| compound | space group | method | energy gap E_g from HSE06 with spin-orbit interaction [eV] | E_inv (HSE06, negative for inverted bands) [eV] |
|---|---|---|---|---|
| Li₃In₃Sn₅ | P4̄3m | HSE06 with spin-orbit coupling | 0.00 | -0.31 |